tetragonal Y2Zr2Ag [I4/mmm, #139] was studied in r2SCAN, where its lowest optical phonon frequency at Γ (imaginary shown as negative) equals 76.68 1/cm.

Within r2SCAN, monoclinic MgBe2SeS2 [Cc, #9] is found to have a lowest optical phonon frequency at Γ (imaginary shown as negative) of 95.17 1/cm.

Within PBEsol, tetragonal Na2ZnSnTe4 [I-4, #82] is found to have a lowest optical phonon frequency at Γ (imaginary shown as negative) of 26.37 1/cm.

monoclinic KLiMg3O4 [Cm, #8] was studied in PBEsol, where its lowest optical phonon frequency at Γ (imaginary shown as negative) equals 104.9 1/cm, its average electronic part of the relative permittivity equals 3.074 and its isotropically averaged refractive index n(λ → ∞) equals 1.753.

monoclinic ordered CaCd0.5Zn0.5SeS [C2, #5] was studied in r2SCAN, where its lowest optical phonon frequency at Γ (imaginary shown as negative) equals 57.72 1/cm, its average electronic part of the relative permittivity equals 4.684 and its isotropically averaged refractive index n(λ → ∞) equals 2.164.

hexagonal Ta2SiB [P63/mmc, #194] was studied in HSE06, where its lowest optical phonon frequency at Γ (imaginary shown as negative) equals 86.89 1/cm.

orthorhombic Sn3Se4 [Pbam, #55] (using the Pb3Se4 cell parameters) was studied in r2SCAN (remark: doubtful: it relaxed to a cell whose proportions differ from the given one's by over 8%), where its lowest optical phonon frequency at Γ (imaginary shown as negative) equals 17.33 1/cm.

Within HSE06+D3, trigonal Bi4P2S3 [P-3m1, #164] is found to have a lowest optical phonon frequency at Γ (imaginary shown as negative) of 17.12 1/cm.

orthorhombic La2ScSi2 [Immm, #71] was studied in PBEsol, where its lowest optical phonon frequency at Γ (imaginary shown as negative) equals 96.78 1/cm, its electron-phonon coupling strength λ equals 0.354 and its conduction-electron mean free path at 300 K equals 3.764 nm.

Within PBEsol, NaGaSe2O8 [C2/m] is found to have a lowest optical phonon frequency at Γ (imaginary shown as negative) of 74.97 1/cm, an average electronic part of the relative permittivity of 3.090 and an isotropically averaged refractive index n(λ → ∞) of 1.758.

Within r2SCAN, monoclinic ordered Mg0.5Cd0.25Zn0.25Te [Cm, #8] (-1.5% axial strain in the [010] direction) is found to have a lowest optical phonon frequency at Γ (imaginary shown as negative) of 35.15 1/cm, an average electronic part of the relative permittivity of 6.122 and an isotropically averaged refractive index n(λ → ∞) of 2.474.

VTa4MoC6 [P-3m1] was studied in PET-OMAD-S (machine-learned potential), where its lowest optical phonon frequency at Γ (imaginary shown as negative) equals 69.86 1/cm.

Cs2PbCl5Br [I4mm] was studied in PET-OMat-S+D3(BJ) (machine-learned potential), where its lowest optical phonon frequency at Γ (imaginary shown as negative) equals 35.89 1/cm.

tetragonal Cd2BaP2 [I4/mmm, #139] was studied in PBEsol, where its lowest optical phonon frequency at Γ (imaginary shown as negative) equals 52.63 1/cm.

WCu5 [R32] was studied in HSE06, where its lowest optical phonon frequency at Γ (imaginary shown as negative) equals 84.31 1/cm.

Within PET-OMat-S (machine-learned potential), orthorhombic Nb4ReMo [Cmmm, #65] is found to have a lowest optical phonon frequency at Γ (imaginary shown as negative) of 154.4 1/cm.